r²SCAN+rVV10 predicts that Cu2SiTeS2 [Imm2] has a unit cell volume of 238.3 Å³, a number of formula units Z of 2 and a volume per atom of 19.86 Å³. r2SCAN meta-GGA predicts that KCu$_{2}$Ge [R$\bar{3}$m] has a cell volume (hexagonal axes, Z = 3) of 270.4 Å³ and a volume per atom of 22.53 Å³. r2SCAN meta-GGA gives Ca4Ru3IrGa2Si2 [Fmm2] a unit-cell volume of 990.5 Å³ and a number of formula units Z of 4. PET-OMat-S (machine-learned potential) predicts that MnFe$_{3}$PdNi [Pm] has a unit cell volume (6 atoms) of 72.54 Å³. DFT (PBEsol) gives Cd$_{2}$ZnS$_{3}$ [P3m1] a unit-cell volume (6 atoms) of 137.3 Å³. TPSS predicts that WC-type VN [P$\bar{6}$m2] has a unit cell volume (Z = 1) of 17.12 Å³. PET-OMat-S (machine-learned potential) predicts that Pd$_{2}$GeSi [P2$_{1}$/m] has a unit cell volume of 127.1 Å³ and a number of atoms in the cell of 8. SevenNet-l3i5 (machine-learned potential) predicts that FeTe [I4/m] has a volume of the unit cell (16 atoms) of 332.0 Å³. DFT (PBEsol) predicts that SnGeO4 [P21/c] has a unit-cell volume of 118.6 Å³ and a number of formula units Z of 2. DFT (PBEsol) predicts that Mn2PtB2 [Cmmm] (remark: doubtful: it relaxed to a cell whose proportions differ from the given one's by over 8%) has a unit-cell volume of 96.37 Å³, a number of atoms in the cell of 10 and a volume per atom of 9.637 Å³. DFT (PBEsol) gives Ge$_{3}$C [P$\bar{4}$m2] a cell volume of 67.36 Å³, a number of atoms in the cell of 4 and a volume per atom of 16.84 Å³. r2SCAN meta-GGA gives HgSnZn2Te4 [I-4] a volume of the conventional unit cell (Z = 2) of 545.9 Å³ and a volume per atom of 34.12 Å³. DFT (PBEsol) predicts that CdAl$_{4}$Sb$_{4}$Se [R3m] has a volume of the conventional unit cell (hexagonal axes, 30 atoms) of 868.3 Å³ and a volume per atom of 28.94 Å³. DFT (PBEsol) predicts that CrMnRh$_{4}$Al$_{2}$ [P4/mmm] has a volume of the conventional unit cell (8 atoms) of 106.1 Å³ and a volume per atom of 13.26 Å³. DFT (PBEsol) gives Cs$_{4}$PbGe$_{3}$Sb$_{4}$ [Cm] a unit cell volume (24 atoms) of 882.5 Å³. r2SCAN meta-GGA gives Sc$_{2}$O$_{2}$S [P$\bar{3}$m1] a cell volume of 67.58 Å³ and a number of formula units Z of 1. GFN1-xTB (tight binding) predicts that B2 NiSi has a unit cell volume of 26.01 Å³ and a number of atoms in the cell of 2. LAK predicts that PbSnSSe [P2/m] has a volume of the conventional unit cell of 230.7 Å³ and a number of formula units Z of 2. r2SCAN meta-GGA gives orthorhombic Fe$_{7}$C$_{3}$ [Pnma] a unit cell volume of 364.0 Å³, a number of atoms in the cell of 40 and a volume per atom of 9.100 Å³. DFT (PBEsol) gives Hf$_{2}$Ti$_{2}$TaN$_{5}$ [Imm2] a cell volume V (Z = 2) of 208.8 Å³. r2SCAN meta-GGA predicts that RbNaPb$_{2}$Se$_{3}$ [P$\bar{1}$] has a unit cell volume (Z = 2) of 479.1 Å³. DFT (PBEsol) gives ScAlSi$_{2}$O$_{7}$ [C2] a unit cell volume (22 atoms) of 230.5 Å³. GFN1-xTB (tight binding) gives SnPbSi$_{4}$Ge$_{6}$ [C2] a unit cell volume of 605.6 Å³ and a number of atoms in the cell of 24. DFT (PBEsol) gives Li$_{2}$AgVO$_{4}$ [P$\bar{6}$m2] a volume of the conventional unit cell of 95.72 Å³ and a number of atoms in the cell of 8. MACE-MPA-0 (machine-learned potential) gives NiAgTe [P4/nmm] a unit cell volume (Z = 2) of 115.7 Å³. r2SCAN meta-GGA predicts that Li$_{4}$RhGe [Immm] has a unit cell volume (12 atoms) of 163.9 Å³ and a volume per atom of 13.66 Å³. r2SCAN meta-GGA predicts that LaPt$_{3}$Ge$_{2}$ [P6/mmm] has a unit cell volume (Z = 1) of 112.0 Å³ and a volume per atom of 18.67 Å³. r²SCAN+rVV10 predicts that YNiRh2Si2 [Imma] has a cell volume V of 356.6 Å³ and a number of atoms in the cell of 24. Stillinger-Weber (force field) predicts that Zn$_{2}$SeS [R3m] has a unit-cell volume (hexagonal axes) of 257.1 Å³ and a number of formula units Z of 3. r2SCAN meta-GGA predicts that MgZr$_{4}$N$_{5}$ [I4/m] has a volume of the unit cell (Z = 2) of 235.1 Å³ and a volume per atom of 11.76 Å³. DFT-LDA predicts that Sn$_{4}$STe$_{3}$ [R$\bar{3}$m] has a unit cell volume (hexagonal axes) of 682.7 Å³ and a number of atoms in the cell of 24. PET-OMat-S (machine-learned potential) gives Al$_{2}$Cu [P$\bar{3}$m1] a volume of the conventional unit cell of 43.94 Å³, a number of atoms in the cell of 3 and a volume per atom of 14.65 Å³.